hexagonal CrSb (10$\bar{1}$1) on cubic TiC (100)
functional: r²SCAN+rVV10
work of separation: 1.99 J/m²
shortest distance across: 2.07 Å
contact potential: 0.162 eV

alpha-BeCl2 (space group Ibam)
functional: DFT (LDA)
calculated band gap: 6.11 eV